r2SCAN meta-GGA gives Cu2ZnGeTe2S2 (C2) (temperature: 300, carriers: electrons, doping: 19) an AMSET-calculated n-type mobility at 300 K along the axis with the second-highest mobility of 1410 cm² V⁻¹ s⁻¹, a POP share of the total electron scattering rate at 300 K (pure crystal) of 93 %, an intrinsic electron–polar-phonon scattering rate at 300 K of 8.4 per ps, a μe (n = 10¹⁹ cm⁻³, 300 K, AMSET) of 353 cm² V⁻¹ s⁻¹, an electrical conductivity at an electron concentration of 10¹⁹ cm⁻³ and 300 K (AMSET) of 565 S/cm and an AMSET-calculated best-axis power factor (PF) at 300 K, maximized over electron concentration of 13.0 μW/(cm K²).